Calculated properties

r2SCAN+rVV10 run on Bi₂Te₃ (No. 12) finished: energy above hull (E_hull) = 66 meV atom⁻¹, E_coh per atom = 2.72 eV atom⁻¹, density = 7.68 g/cm³, SOC-corrected formation energy = -0.138 eV atom⁻¹; vs lab value: Bi2Te3 (R-3m): cohesive energy = 2.34 eV per atom (heats of formation), formation enthalpy = -0.16 eV/atom (298 K); Bi2Te3 (tetradymite, R-3m): density = 7.7 g/cm³
r2SCAN+rVV10 run on Mo2SeS3 (P3m1) finished: energy above hull (E_hull) = 7 meV atom⁻¹, E_coh per atom = 4.91 eV atom⁻¹, density = 5.44 g/cm³
r²SCAN run on GdYO3 (Pnma) finished: energy above hull (E_hull) = 76 meV atom⁻¹, E_coh per atom = 7.05 eV atom⁻¹, density = 6.80 g/cm³
r²SCAN run on Nd₃ReO₇ (No. 63) (remark: 4f levels left out) finished: energy above hull (E_hull) = 40 meV atom⁻¹, density = 7.86 g/cm³, net magnetic moment excluding 4f moments = 0.00 μB per formula unit